DFT results

| Crystal | Space group | Method | Cell volume [Å³] | Number of formula units Z |
|---|---|---|---|---|
| AgC2F6O6Se2 | P-1, no. 2 | rVV10 | 259.1 | 1 |